Simulation summary

According to HSE06, a molybdenum divacancy (V_Mo–V_Mo) in molybdenite (moly disulfide) (P6₃/mmc) (remark: v_Mo–v_Mo can rearrange into a lower defect) has a binding energy (V_Mo⁰ + V_Mo⁰ → (V_Mo–V_Mo)⁰, positive means attraction) of 2.73 eV and a binding energy (V_Mo⁻ + V_Mo⁻ → (V_Mo–V_Mo)²⁻, positive means attraction) of 2.27 eV.

At the HSE06 level, Ca2 F6 Mn1 (P4₂/mnm) shows a computed energy gap of 5.4 eV.

According to r2SCAN, Al2 Ba1 P2 (P2₁/c) has a formation energy relative to the convex hull of 19 meV/atom, a cohesion energy of 4.10 eV atom⁻¹ and a crystal density of 3.45 g/cm³.

According to r2SCAN, YRhAgAu (Pmmm) has a DOS at EF with SOC of 0.11 per eV per atom.

At the PBEsol level, As1 C2 Mo6 P1 (Amm2) shows a near-Fermi-level density of states (DOS, window half-width ≈ 0.4 eV) of 0.703 states/eV per atom and an ω_max(Γ) of the simulation cell of 727.1 1/cm.

According to HSE06, Ag8 Sc2 Ti1 Zr1 (I4/mmm) has a computed energy gap of 0.0 eV.

At the r2SCAN + SOC level, C16H18Cs2N4O12V2 (P-1) shows a VB spin splitting of 0.00 meV, a spin-splitting parameter α of the valence band of 0.00 eV Å, a CB spin splitting of 0.00 meV and a conduction-band spin-splitting coefficient α of 0.00 eV Å.

At the r2SCAN level, skutterudite TbRu₄P₁₂ shows an EFG Vzz (Tb) of 0.00 ×10²¹ V/m², an EFG Vzz (Ru) of 8.73 ×10²¹ V/m², a (Vxx − Vyy)/Vzz at the Ru site of 0.00, a Ru quadrupolar coupling constant CQ (absolute value) of 97.1 MHz, a highest-frequency Ru NQR line of 29.1 MHz and an EFG Vzz (P) of -5.68 ×10²¹ V/m².

According to r2SCAN, O26 Sn7 Ti6(100) surface (P2₁/c) has a surface energy σ of 1.3 J/m^2.

According to r2SCAN with HSE06 band edges, a Cu interstitial defect (Cuᵢ) in cubic calcium difluoride has an emission FWHM at room temperature for electron capture in charge state +2 of 0.90 eV.

At the r2SCAN+rVV10 with HSE06 band edges level, a H interstitial defect (Hᵢ) in Bi1 Cu1 O2 (P2₁/m) shows a photoluminescence linewidth at room temperature for recombination of a valence-band hole with the defect in charge state -1 of 0.45 eV.

According to r2SCAN, ScMgIr2 (P4/mmm) has an absorption cross section per unit volume of a small sphere in water from 400 to 700 nm of 19 μm²/μm³ and an absorption cross section per unit volume of a small sphere in water from 700 to 1350 nm of 7.2 μm²/μm³.